{"formula": "Nb(110) on La2O3(0001)", "xc": "r2SCAN+rVV10", "interlayer distance at the interface [Å]": 1.45}
{"formula": "Cu3Au(111) on LaAlO3(10−14) (rhombohedral perovskite structure)", "xc": "r2SCAN+rVV10", "interlayer distance at the interface [Å]": 1.99}